DFT results

compound & symmetry & case & theory & remark & result \\
\hline
ZnCoTe3O8 & C2 & - & r2SCAN+U & - & VB1–VB2 splitting in the spin channel of the VBM 0.02 eV \\
TaInMg$_2$O$_6$ & R3 & (11$\bar{2}$0) facet, O termination above 2 O, from the bulk band edges & hybrid DFT (HSE06) & - & E$_{vac}$ − E$_{VBM}$ 8.0 eV \\
PtZrS$_4$ & P2/m & [001] axis strained uniaxially by -0.5% & r2SCAN+D3(BJ) & - & longest Pt–neighbour distance in the first coordination sphere 2.436 Å; strain averaged over the two transverse directions 0.105 % \\
Y6Ir2O & P21/c & (010) surface, ending in 2 Y over Ir & DFT (r2SCAN) & - & workfunction 2.9 eV \\
C$_8$H$_{24}$Cl$_6$N$_2$Re & Fm$\bar{3}$m & - & r2SCAN+rVV10 & - & per-atom electron population of the occupied N(2p) states 2.3; mean energy of the filled nitrogen 2p states measured from the valence band edge -6.65 eV; per-atom electron population of the occupied H(1s) states 0.6; mean energy of the filled hydrogen 1s states measured from the valence band edge -5.71 eV; per-atom electron population of the occupied Re(5d) states 4.9; mean energy of the filled rhenium 5d states measured from the valence band edge -2.82 eV \\
Ga$_6$Ca$_5$O$_{14}$ & Cmc2$_1$ & holes & HSE06 with spin–orbit coupling & - & thermopower S with 1e+18 carriers/cm³ at 900 K 811 uV/K; thermopower S with 1e+19 carriers/cm³ at 900 K 612 uV/K; thermopower S with 1e+20 carriers/cm³ at 900 K 414 uV/K; thermopower S with 1e+21 carriers/cm³ at 900 K 215 uV/K \\
Pt12Ga3Sb & P4/mmm & - & DFT (r2SCAN) & - & intensity reflection coefficient at 450 nm 62 %; intensity reflection coefficient at 550 nm 61 %; intensity reflection coefficient at 633 nm 62 %; intensity reflection coefficient at 650 nm 62 % \\
WTa$_3$ & R$\bar{3}$m & - & DFT (r2SCAN) & - & shear modulus 70.3 GPa; modulus of elasticity in tension 191 GPa; Poisson ratio 0.36; density 17.4 g/cm^3; bulk modulus 229 GPa; universal anisotropy factor A$_U$ 0.00 \\
ordered VFe$_2$Ge$_{0.5}$Si$_{0.5}$ & R$\bar{3}$m & - & DFT (r2SCAN) & - & volume 12 Å³/atom \\
Im-3m V(100) on 4H SiC(10-10) & - & - & r2SCAN+rVV10 & - & shortest interatomic distance across the interface 2.07 Å; potential step due to the interface dipole -0.890 eV \\
LaPdAuSn2 & P21/m & (010) surface, 9.2 Å film & HISS+SOC & doubtful: it includes the strain energy of another functional's geometry & surface energy per unit area 1.0 J/m² \\
CrVW$_3$N$_5$ & R3m & at p = 3 GPa & PBEsol+DMFT & not the ground state & calculated energy band gap 0.0 eV \\